1. rock-salt magnesium oxide: MACE-MPA-0 (a learned potential that was trained on PBE), at its own relaxed structure and not DFT's formation enthalpy -2.66 eV atom⁻¹ [experiment: formation enthalpy = -601.7 kJ/mol (298.15 K, coarse-grained)]
2. BaSb3 (C2/m, #12): optB86b-vdW formation enthalpy -0.59 eV atom⁻¹